Simulation summary

With HSE06, we obtain for GdTiTaO6 in P21/c a computed band gap of 4.79 eV. With r²SCAN+rVV10 shifted to the HSE06 gap, we obtain for InNpBr₄ in No. 15 a refractive index at 589 nm (along b) of 2.00, a refractive index at 589 nm (at 61° from a) of 2.01 and a refractive index at 589 nm (at 23° from c) of 2.08. Calculations on Li₂Co₃O₆ in No. 9 with r²SCAN+U yield an energy above hull of 46 meV/atom and a density of 4.89 g/cm³. Calculations on Ag2Rh3O8 in C2/m with r²SCAN yield an electrons per atom (filled shells, Ag 4d) of 9.6, a band centre from the Fermi level (filled shells, Ag 4d) of -2.62 eV, an electrons per atom (filled shells, Rh 4d) of 6.9, a band centre from the Fermi level (filled shells, Rh 4d) of -3.49 eV, an electrons per atom (filled shells, O 2p) of 4.8 and a band centre from the Fermi level (filled shells, O 2p) of -4.04 eV.